Computed values

## Heusler Zn2AuCu (Fm-3m), (1 1 1) slab, terminated by half a plane of Cu over Zn
DFT (r2SCAN) results
out-of-plane displacement of outer copper atoms (positive away from the slab centre): -0.42 Å

## pyrochlore indium pyrosilicate, (1 1 0) slab, terminated by half a plane of InSi over 2 O
DFT (r2SCAN) results
out-of-plane displacement of outer silicon atoms (positive away from the slab centre): -1.59 Å
out-of-plane displacement of outer indium atoms (positive away from the slab centre): 0.26 Å